Within r2SCAN+rVV10, Mn2CrS6 (space group C2/m) is found to have a mean Bader atomic volume of manganese of 8.9 Å3, a mean Bader atomic volume of chromium of 9.1 Å3 and a mean Bader atomic volume of sulfur of 22.9 Å3.

A Te-on-Mo antisite in 3R-MoTe2 was studied in r2SCAN+rVV10 with HSE06 band edges (remark: further charges may be stable), where its number of singly occupied orbitals in the 0 charge state equals 0.00, its number of singly occupied orbitals in the -1 charge state equals 1 and its number of singly occupied orbitals in the -2 charge state equals 0.00.

Within MACE-MPA-0 (machine-learned potential), Li2ZnGeO4 (space group Pmn21) is found to have a volume per atom of 11.3 Å^3/atom.

Within r2SCAN, PdCuGe (space group C2/m) is found to have a L* of 82, an a* coordinate in CIELAB color space of 0.00, a b* coordinate in CIELAB colour space of 4 and a C* value in CIELAB color space of 4.

Si at the Al position in CaAlTaO5 (space group C2/c) was studied in r2SCAN with HSE06 band edges (remark: further charges may be stable), where its emission linewidth at 300 K for hole capture by the 0 charge state equals 0.70 eV.

amorphous tantalum zirconium oxide (Zr/(Ta+Zr) = 0.43) was studied in r2SCAN+rVV10 (remark: a learned potential made the glass), where its optical dielectric constant equals 4.54 and its static dielectric constant κ equals 22.3.

Ga7PAs2Sb4 (space group Cm) was studied in r2SCAN, where its unit cell dimension a equals 7.243 Å, its length of lattice vector b equals 4.177 Å and its unit cell dimension c equals 24.03 Å.

Within MS0, Ti2TaC3 (space group P-3m1) is found to have a N(E) within ~0.2 eV of EF of 0.236 states/eV per atom.